HfMoN2 in P-6m2 was studied in CHGNet 0.3.0 (machine-learned potential), where its conventional cell volume equals 42.69 Å³ and its number of formula units Z equals 1.

PrOs₄B₄ in P4₂/n was studied in DFT-PBE, where its conventional cell volume (Z = 2) equals 233.6 Å³.